First-principles data

When IrCaCl6 [No. 12] is calculated with r2SCAN+rVV10, the effective mass of electrons is 20.00 m0.

When TaLiSe2 [No. 187] is calculated with GGA-PBEsol, the effective mass of electrons is 0.53 m0.

When TaRb2SBr5 [No. 107] is calculated with GGA-PBEsol (remark: doubtful), the effective mass of electrons is 1.08 m0.

When GeP4S7 [No. 164] is calculated with HSE06, the effective mass of electrons is 0.29 m0.

When InCs3Br4 [No. 139] is calculated with r²SCAN, the effective mass of electrons is 0.69 m0.

We ran r2SCAN+U+rVV10 on KMgCrBr6 [P-31c] and found that its effective mass of electrons is 17.00 m0.

When Y3Ag4InS8 [R-3m] is calculated with r2SCAN+rVV10, the effective mass of electrons is 0.24 m0.

When MoSeTe [Cm] (-1% biaxial strain in the (100) plane) is calculated with rev-vdW-DF2 (remark: doubtful), the effective mass of electrons is 0.52 m0.

When ordered Ba0.25Sr0.75MoO3 [No. 129] is calculated with r2SCAN+U, the effective mass of electrons is 4.20 m0.

When CuCaSrF6 [No. 163] is calculated with r²SCAN, the effective mass of electrons is 49.00 m0.

We ran r²SCAN on In2TlIO8 [No. 65] and found that its effective mass of electrons is 0.20 m0.

We ran r2SCAN+U on WK2F7 [No. 15] and found that its effective mass of electrons is 19.00 m0.

We ran r2SCAN+rVV10 on C11H14Cl3NO6 [No. 4] and found that its effective mass of electrons is 11.00 m0.

We ran AM05 on CaCd3O4 [Pmmm] (remark: doubtful: the gap is so narrow that the bands may be inverted) and found that its effective mass of electrons is 0.15 m0.

When GaBr2I [No. 12] is calculated with r²SCAN, the effective mass of electrons is 0.50 m0.

We ran r²SCAN on BiCeNa2S4 [No. 10] and found that its effective mass of electrons is 0.49 m0.

When Ag3P11 [No. 8] (-3% equibiaxial strain in (001)) is calculated with mTASK, the effective mass of electrons is 0.48 m0.

We ran TASK on InCuSiS4 [No. 82] and found that its effective mass of electrons is 0.37 m0.

We ran HSE06 on GaInCuAuSe4 [No. 82] and found that its effective mass of electrons is 0.06 m0.

When TiCu2Li2S4 [No. 121] is calculated with r²SCAN, the effective mass of electrons is 2.60 m0.

We ran HSE06 on Li3PSe4 [No. 215] and found that its effective mass of electrons is 0.71 m0.

When KBe2BO3H2 [R32] (on the lattice of KBe2BO3F2) is calculated with GGA-PBEsol, the effective mass of electrons is 0.74 m0.

When InHgF6 [No. 2] is calculated with r²SCAN, the effective mass of electrons is 22.00 m0.

When AmVSi2O7 [C2] is calculated with r2SCAN+U, the effective mass of electrons is 7.50 m0.

When CrSc3Na3O8 [No. 166] is calculated with r2SCAN+U, the effective mass of electrons is 16.00 m0.

When PbZn3SSe3 [Pmm2] (+0.5% uniaxial strain along [010]) is calculated with GGA-PBEsol, the effective mass of electrons is 0.28 m0.

When TiSc2CoO6 [No. 146] is calculated with r2SCAN+U, the effective mass of electrons is 6.90 m0.

We ran r2SCAN+rVV10 on CH6F6N3P [No. 166] and found that its effective mass of electrons is 0.76 m0.

When Sr2US4 [Pbam] is calculated with r2SCAN+rVV10, the effective mass of electrons is 3.20 m0.

We ran rVV10 on InHgTeI [No. 156] (-0.8% equibiaxial strain in (0001)) and found that its effective mass of electrons is 0.12 m0.

We ran rVV10 on C7H4NiO2S7 [No. 15] (at 2 GPa) and found that its effective mass of electrons is 2.62 m0.

When Na3Pb2NpS6 [C2/m] is calculated with r²SCAN, the effective mass of electrons is 5.10 m0.